Computed values

Within DFT (LDA), ordered Cd<sub>0.6</sub>Zn<sub>0.4</sub>S<sub>0.6</sub>Te<sub>0.4</sub> (100) (space group I-4m2) (8.4 Å thick film) is found to have an E<sub>vac</sub> − E<sub>CBM</sub> of 4.36 eV.
Within rVV10, HfS<sub>3</sub> (space group P2<sub>1</sub>/m) (uniaxially strained by +1.5% along [010]) is found to have a softest optical mode frequency at q = 0 (negative if unstable) of 68.39 cm^-1.
BaP3 (space group C2/m) (at 600 K) was studied in DFT (r2SCAN), where its median speed of heat-carrying phonons along the highest-κ direction equals 2.0 km/s and its κ-weighted median phonon lifetime for transport along the most conductive direction equals 5.2 ps.
Within DFT (r2SCAN), LiNi<sub>8</sub>O<sub>9</sub> (space group R-3) is found to have a volume per atom of 8.9 Å^3/atom.